DFT results

Crystal, Symmetry, Method, Remark, Total spin moment per formula unit [μB]
alpha-Sr2CrO4, No. 139, r²SCAN, -, 0.00
Ba6Ge2ON, Fm-3m, r2SCAN+rVV10, -, 0.00
hafnium tin oxide (Hf2SnO6), No. 136, HSE06, -, 0.00
magnesium gallium titanium oxide (MgGa2TiO6), No. 186, r²SCAN, -, 0.00
magnesium chromium fluoride (Mg3Cr2F12), No. 18, r²SCAN, -, 0.00
α-bismuth oxide, -, r2SCANh, -, 0.00
MnSi4, I4/mmm, v2-sregTM, another spin order may be lower, 0.99
Cu9Cd3SnSb3S13, No. 1, HSE06, -, 0.00
TiMnAl2 intermetallic, No. 123, LDA, -, 2.53
rubidium aluminum bismuth hydride (Rb2AlBiH2), No. 44, r²SCAN, -, 0.00
promethium sulfide (PmS2), No. 14, r²SCAN, 4f moments left out, 0.00
cesium manganese bromide, No. 194, B3LYP, in its own antiferromagnetic order, 0.00